First-principles data

At the HSE06 hybrid DFT level, chalcopyrite-type P2SiZn shows a unit cell volume (16 atoms) of 305.5 Å³.
According to r2SCAN meta-GGA, La6Ni6P16S [I-43m, no. 217] has a unit cell volume (Z = 2) of 1054 Å³ and a volume per atom of 18.18 Å³.
At the r2SCAN meta-GGA level, As3Ga6P2Sb [Cm, no. 8] shows a volume of the conventional unit cell of 547.6 Å³ and a number of formula units Z of 2.
According to r2SCAN meta-GGA, AgF6SrZn [C2/c, no. 15] has a cell volume V of 552.2 Å³ and a number of formula units Z of 4.
At the r2SCAN+rVV10 level, Bi2In2Sn5 [C2/m, no. 12] shows a cell volume of 504.0 Å³, a number of formula units Z of 2 and a volume per atom of 28.00 Å³.
According to HSE06 hybrid DFT, Au2Co7Y3 [R-3m, no. 166] (remark: doubtful) has a unit cell volume (hexagonal axes) of 619.6 Å³ and a number of atoms in the cell of 36.
At the r2SCAN+rVV10 level, AsO6Sc3 [P-1, no. 2] shows a conventional cell volume (80 atoms) of 1078 Å³.
At the DFT (PBEsol) level, HfN3Zr2 [P21/m, no. 11] shows a cell volume of 140.0 Å³ and a number of formula units Z of 2.
According to r2SCAN+rVV10, C12H14N2S6 [P-1, no. 2] has a unit cell volume of 376.4 Å³ and a number of atoms in the cell of 34.
At the PET-OMAD-S (machine-learned potential) level, MgS2Se2Zn3 [Cm, no. 8] shows a unit cell volume of 345.3 Å³, a number of formula units Z of 2 and a volume per atom of 21.58 Å³.
According to r2SCAN meta-GGA, BaCeO6SrZr [P21, no. 4] has a unit cell volume (20 atoms) of 309.4 Å³.
At the r2SCAN meta-GGA level, GeIrP [Pmn21, no. 31] shows a cell volume V of 95.49 Å³ and a number of atoms in the cell of 6.
According to TM, BaHfP2 [C2/m, no. 12] has a cell volume of 190.8 Å³ and a number of atoms in the cell of 8.
According to r2SCAN meta-GGA, NbMoRhPt [Pmmm] has a unit-cell volume (4 atoms) of 61.24 Å³.
According to r2SCAN meta-GGA, CuKS3Zr [Cmcm, no. 63] has a unit cell volume of 519.1 Å³ and a number of formula units Z of 4.
At the r2SCAN meta-GGA level, CdHgS3Zn [C2, no. 5] shows a cell volume V (Z = 4) of 504.6 Å³.
At the MACE-MPA-0+D3(BJ) (machine-learned potential) level, NaS3Ta [R3c, no. 161] shows a unit cell volume (hexagonal axes) of 628.4 Å³ and a number of atoms in the cell of 30.
At the r2SCAN meta-GGA level, ZrTa2Nb3 [P4/mmm] shows a conventional cell volume of 112.9 Å³ and a number of atoms in the cell of 6.
According to r2SCAN meta-GGA, Ir5Ti4Y [P4/mmm, no. 123] has a conventional cell volume (10 atoms) of 159.0 Å³ and a volume per atom of 15.90 Å³.
At the r2SCAN meta-GGA level, AlAuLa [P-6m2, no. 187] shows a volume of the unit cell of 72.93 Å³, a number of atoms in the cell of 3 and a volume per atom of 24.31 Å³.
At the r2SCAN meta-GGA level, AuCs3Te [P63/mmc, no. 194] shows a unit-cell volume of 635.9 Å³, a number of formula units Z of 2 and a volume per atom of 63.59 Å³.
At the r2SCAN meta-GGA level, TaBeB [P-6m2] shows a volume of the unit cell (Z = 1) of 29.61 Å³ and a volume per atom of 9.870 Å³.
At the DFT (PBEsol) level, AlCdIn3O8Zn [R3m, no. 160] shows a unit cell volume (hexagonal axes) of 522.3 Å³ and a number of formula units Z of 3.
According to DFT (PBEsol), GeSb2Se2Te2 [R-3m, no. 166] has a volume of the unit cell (hexagonal axes, 21 atoms) of 552.7 Å³.